Task: estimate the PBE+D3(BJ) result for selenium [#152] (+2% (0001) biaxial strain, out-of-plane dimension fixed) (remark: doubtful).
Answer: low-frequency dielectric constant 21.3
When unstrained Se (hexagonal (grey, metallic), P3121) is measured, the static permittivity is 8.5 (at 3.3 cm wavelength).

Task: estimate the GGA-PBEsol result for ilmenite-type lithium tantalate [#148].
Answer: low-frequency dielectric constant 20.0
When LiTaO3 (R3c) is measured, the static permittivity is 43 (300 K, at 1 MHz).